Calculated properties

Meep, on r²SCAN with the gap of HSE06 predicts that Sn₆SiO₈ [P6₃mc, no. 186] has an extinction ratio of the wire grid at 248 nm of 29.9 dB and a wire grid polarizer transmission (248 nm) of 46 %.